| Formula | Space group | Case | Method | Remark | Result |
|---|---|---|---|---|---|
| Zr2PdZn2 | P4/mbm | - | r2SCAN meta-GGA | - | width of the hyperbolic frequency range 0.00 eV; mean imaginary dielectric constant ε₂ due to interband transitions at wavelengths of 800 to 2500 nm 35 |
| PtP<sub>2</sub>(100)/BaCu<sub>2</sub>O<sub>2</sub>(001) stack | - | - | r2SCAN+rVV10 with HSE06 band edges | - | valence band offset of PtP<sub>2</sub> with respect to BaCu<sub>2</sub>O<sub>2</sub> -0.0624 eV; conduction band offset of PtP<sub>2</sub> with respect to BaCu<sub>2</sub>O<sub>2</sub> -0.889 eV |
| Co3N | P6322 | no spin | PBEsol+SOC | - | electronic DOS in a window of about ±0.2 eV centered on the Fermi energy 1.716 states/eV per atom |
| ordered In<sub>0.75</sub>Ga<sub>0.25</sub>N | Cm, #8 | N-on-In antisite, 2a position, fractional coordinates 0, 0, 0, equilibrated with the crystal's decomposition phases | r2SCAN with HSE06 band edges | further charges may be stable | ΔE<sub>f</sub>(q = +2) with the Fermi energy at the VBM 3.74 eV; ΔE<sub>f</sub>(q = +1) with the Fermi energy at the VBM 4.72 eV |
| ScHf<sub>5</sub>C<sub>6</sub> | C2/m, #12 | - | r2SCAN meta-GGA | - | E<sub>form</sub> -1.04 eV/atom |
| LaMg(100)/AlB2-type YSi<sub>2</sub>(10-10) | - | - | r2SCAN+rVV10 | - | work of separation (WoS) 2.35 J m-2; minimum distance across the interface d<sub>min</sub> 3.25 Å; Φ(LaMg) − Φ(YSi<sub>2</sub>) -2.05 eV |
| NaCaF<sub>4</sub> | C2/m, #12 | - | r2SCAN meta-GGA | - | ΔE<sub>hull</sub> 45 meV atom⁻¹; cohesive energy per atom 4.18 eV/atom; mass density 2.96 g/cm^3 |
| BiS2 | C2/m | electrons | HSE06+SOC | - | Seebeck coefficient at 600 K and a carrier concentration of 1e+18 cm⁻³ -602 uV/K; Seebeck coefficient at 600 K and a carrier concentration of 1e+19 cm⁻³ -404 uV/K; Seebeck coefficient at 600 K and a carrier concentration of 1e+20 cm⁻³ -211 uV/K; Seebeck coefficient at 600 K and a carrier concentration of 1e+21 cm⁻³ -55 uV/K |
| InGeCrF<sub>6</sub> | P3, #143 | - | HSE06 hybrid DFT | - | calculated bandgap energy 3.47 eV |
| C16H11AgN4O3 | P-1 | - | r2SCAN+rVV10 | - | shortest C–H distance 1.08 Å; shortest C–N distance 1.15 Å; nearest-neighbour C–C distance 1.22 Å; shortest O–N distance 1.25 Å; shortest Ag–N distance 2.15 Å |
| Ni<sub>4</sub>Mg<sub>3</sub>In<sub>5</sub> | P-43m, #215 | - | PET-OMat-S (machine-learned potential) | - | longitudinal acoustic velocity (polycrystalline average) 4.086 km s⁻¹; transverse elastic wave velocity in the polycrystal 2.131 km s⁻¹; elastic Debye temperature θ<sub>D</sub> 263.2 K |
| BaMg2LaFe | P4/mmm | -1% biaxial strain in the (001) plane | MACE-MPA-0 (machine-learned potential) | - | ΔE vs. the undeformed cell 1.213 meV atom⁻¹; direction-averaged in-plane stress σ<sub>ip</sub> (positive for tension) -0.678 GPa |
| Na<sub>2</sub>YbCdSb<sub>2</sub> | Pmc2<sub>1</sub>, #26 | - | r2SCAN+SOC | The undoped crystal's own electrons and holes change the coefficient by 10 μV/K or more up to 10²¹ per cm³ at 300 K, up to 10²¹ at 600 K and up to 10²¹ at 900 K, and the second set's often at heavier doping and lower temperature too. Those values, of which some even have their sign reversed, hang on the overlap, and on giving electrons and holes the same relaxation time. r2SCAN can close a real gap. HSE06 gives these bands a gap of 0.68 eV; The holes are so heavy that they may hop rather than move in bands, which the calculation assumes | Seebeck coefficient at zero doping and 300 K with 1/τ(E) ∝ DOS(E) -102 uV/K; Seebeck coefficient at zero doping and 600 K with 1/τ(E) ∝ DOS(E) -80 uV/K; Seebeck coefficient at zero doping and 900 K with 1/τ(E) ∝ DOS(E) -65 uV/K |
| GaRhS<sub>3</sub> | Pnma, #62 | holes | r2SCAN+SOC | - | maximum PF/τ at 300 K 17 ×10¹⁰ W/(m K² s); maximum PF/τ at 600 K 34 ×10¹⁰ W/(m K² s); maximum PF/τ at 900 K 47 ×10¹⁰ W/(m K² s) |
| TiTaGaC | P-6m2, #187 | - | r2SCAN meta-GGA | - | E<sub>form</sub> -0.76 eV/atom |
| Sr2Au2ZnSi5 | Amm2 | - | mBEEF | - | electronic DOS in a window of about ±0.2 eV centered on the Fermi energy 0.361 states/eV per atom |
| LaCu<sub>2</sub>O<sub>4</sub> | C2/c, #15 | - | r2SCAN shifted to the HSE06 gap | - | n(589 nm) at 16° from c 2.98; refractive index at 589 nm in a direction 27° from the a axis 3.33; refractive index n<sub>b</sub> at 589 nm 4.18 |
| Cs2NaAsO4 | #11 | - | r2SCAN meta-GGA | without LO-TO splitting | highest optical phonon frequency at Γ 814 1/cm |
| KRbMg<sub>3</sub>GeP<sub>4</sub> | P2, #3 | - | GGA-PBEsol | - | min. optical phonon freq. at Γ (imag. as negative) 54.61 1/cm |
| Sc<sub>3</sub>CuPt | P2/m, #10 | SL with (m, n) = (1, 1) | r2SCAN meta-GGA | - | E<sub>form</sub> -0.64 eV/atom |
| Ti<sub>3</sub>FeIr<sub>2</sub>Ga<sub>2</sub>Al | Amm2, #38 | - | r2SCAN meta-GGA | - | incompressibility 177 GPa |
| CuAl<sub>2</sub>(101)/TiB(101), coincidence cell 4 | - | - | r2SCAN+rVV10 | - | work of separation (WoS) 3.77 J m-2; minimum distance across the interface d<sub>min</sub> 2.16 Å; Φ(CuAl<sub>2</sub>) − Φ(TiB) 1.40 eV |
| CaLaNi<sub>2</sub>Pt<sub>6</sub>B<sub>2</sub> | Cmmm, #65 | - | r2SCAN meta-GGA | - | E<sub>form</sub> -0.67 eV/atom |
| Li4Ca3Ge2N6 | C2/m | - | HSE06 hybrid DFT | - | calculated bandgap energy 3.82 eV |